Computed values

Calculations on YRhGa in #62 with GGA-PBE yield a magnetic moment of 0.00 μB per formula unit.
With r²SCAN, we obtain for MnFeCoSi in #131 a magnetic moment of 4.0 μB per formula unit.
With GGA-PBEsol, we obtain for MgMnAl in #47 (remark: another spin order may be lower) a magnetic moment of 2.29 μB per formula unit.
Calculations on CuPtCl4 in C2/c with r2SCAN+rVV10 yield a magnetic moment of 0.00 μB per formula unit.
Calculations on CaGeOsO5 in #15 with r²SCAN yield a magnetic moment of 0.00 μB per formula unit.
Calculations on LaGeI in P-3m1 with r2SCAN+rVV10 yield a magnetic moment of 0.00 μB per formula unit.
Calculations on P2S7 in #14 with r2SCAN+rVV10 yield a magnetic moment of 0.00 μB per formula unit.
Calculations on MnCo2Sn in #123 with r²SCAN yield a magnetic moment of 5.16 μB per formula unit.
Calculations on KPt4SiAs2 in #123 with r²SCAN yield a magnetic moment of 0.00 μB per formula unit.
Calculations on Co3CSn in R-3m with GGA-PBEsol (remark: another spin order may be lower) yield a magnetic moment of 1.36 μB per formula unit.
Calculations on Tl2TiO3 in #2 with HSEsol yield a magnetic moment of 0.00 μB per formula unit.
With r²SCAN, we obtain for Cu2HgZrSe4 in #121 a magnetic moment of 0.00 μB per formula unit.
Calculations on CoRhPd in Cmcm with r²SCAN yield a magnetic moment of 3.47 μB per formula unit.
With HSE, we obtain for Ba3V2O3S4 in #173 a magnetic moment of 2.00 μB per formula unit.
With r²SCAN, we obtain for Na2Sn(SO4)2 in R-3m a magnetic moment of 0.00 μB per formula unit.
Calculations on Zr3FeSi3 in #12 with r²SCAN yield a magnetic moment of 0.00 μB per formula unit.